Computed values

[r2SCAN] orthorhombic VAsO₄ (Cmcm), (112) facet: E_surf = 0.42 J/m²
[PET-OMAD-S (machine-learned potential)] Cu3Au-type PtCu₃, uniaxial strain ε = +2% along [110]: strain energy per atom = 2.295 meV atom⁻¹, uniaxial stress (tension positive) = 2.798 GPa
[HSE06+D3] La3Sc5O12 (Ia-3d): static dielectric constant = 15.6
[r2SCAN] hexagonal Zr₅Ge₃B (P6₃/mcm): avg. Bader vol. (Zr) = 15.0 Å³, avg. Bader vol. (Ge) = 24.3 Å³, avg. Bader vol. (B) = 14.6 Å³
[r2SCAN] tetragonal Y₂CrO₆ (I-42m): Y 4d PDOS per atom integrated over occupied states = 1.1, DOS-weighted average of E − E_VBM over occupied Y 4d states = -2.13 eV, Cr 3d PDOS per atom integrated over occupied states = 3.9, DOS-weighted average of E − E_VBM over occupied Cr 3d states = -3.99 eV, O 2p PDOS per atom integrated over occupied states = 4.8, DOS-weighted average of E − E_VBM over occupied O 2p states = -1.91 eV
[r2SCAN] monoclinic Zr₈N₇ (C2/m) (remark: metallic, and in good metals electrons carry most of the heat): B/G = 1.77, longitudinal sound velocity vL = 7.64 km s⁻¹, transverse sound velocity = 4.34 km s⁻¹, mean sound velocity vm = 4.83 km s⁻¹, θD = 613 K, minimal lattice thermal conductivity (k_min) = 1.7 W m-1 K-1
[r2SCAN] orthorhombic TaW₂Mo (Pmmm): main component Vzz of the EFG tensor at Ta = 5.42 ×10²¹ V/m², ηQ(Ta) = 0.08, abs(CQ) for Ta = 416 MHz, frequency of the uppermost Ta NQR line = 89.0 MHz, main component Vzz of the EFG tensor at Mo = -1.86 ×10²¹ V/m², ηQ(Mo) = 0.92
[r2SCAN] Ca3Mg2Ag4 (C2/m): ε2^inter(3 eV) = 2.2, ε2^inter(5 eV) = 3.5
[HSE06 (on a learned potential's structures, which DFT didn't relax again where its forces were small, with any size correction from that potential's own relaxations, and in HSE06's lattice)] tetragonal Lu₂UZrO₈ (I-4), ion: O, by: vacancy, directions: 3 (remark: here with no correction for the supercell's size): HSE06 hybrid-functional 3D percolation barrier for oxygen vacancy hopping = 0.39 eV
[r2SCAN+rVV10] orthorhombic GeF₂ (germanium(II) fluoride) (P2₁2₁2₁): average second-order on-site IFC of Ge atoms = 197 N/m, average second-order on-site IFC of F atoms = 90 N/m
[r2SCAN with HSE06 band edges] pseudowollastonite-type YSiO₂N (C2/c), V(O) defect, Wyckoff position 8f (0.14, 0.15, 0.2), at the chemical potential limit most favorable to the defect (remark: further charges may be stable; By its imaginary polar vibration the perfect crystal would distort at 0 K, and these numbers are for the undistorted form): E_form at the VBM (q = +2) = -4.27 eV, E_form at the VBM (q = +1) = -1.76 eV, E_form at the VBM (q = 0) = 1.06 eV
[r2SCAN] monoclinic CaZnP (C2/m): n-type DOS effective mass = 2.8 m₀, Nc at room temperature = 1.2e+20 per cm³, energy separation between the two lowest conduction bands = 0.34 eV, effective mass of a hole (m*h) = 0.76 m₀, mh* (DOS) = 1.4 m₀, effective density of states in the valence band at room temperature = 3.9e+19 per cm³
[r2SCAN] orthorhombic Ti₈FeSi₂ (Immm): volume per atom = 15.4 Å^3/atom
[optB88-vdW] tetragonal VPd₇ (I4/mmm) (remark: doubtful: it includes the strain energy of another functional's geometry): formation energy per atom = -0.16 eV atom⁻¹
[r2SCAN] orthorhombic Sr₂EuCu₂GaO₇ (Ima2), 300 K: a-axis lattice thermal conductivity = 2.5 W m-1 K-1, κ_lat (b axis) = 3.6 W m-1 K-1, κL along c = 4.2 W m-1 K-1
[r2SCAN] Cu8Ga7TcO16 (P1) (remark: the magnetic order is undecided): magnetization M = 0.06 μ_B/atom